Calculated properties

tetragonal BiNi2Y5 (space group I4/mcm) by DFT (r2SCAN) -> mean coefficient of linear thermal expansion from 300 to 1000 K 16.7 10⁻⁶/K, thermal expansivity due to electrons 0.4 10⁻⁶/K, Grüneisen parameter γ at 300 K 1.75, isochoric temperature derivative of pressure at 300 K 2.9 MPa/K